Simulation summary

r2SCAN gives Th2N2Te (No. 139) a unit cell volume of 221.9 Å³ and a number of atoms in the cell of 10.
MACE-MPA-0 (machine-learned potential) predicts that zinc metagermanate (No. 167) has a unit cell volume (hexagonal axes) of 347.6 Å³ and a number of formula units Z of 6.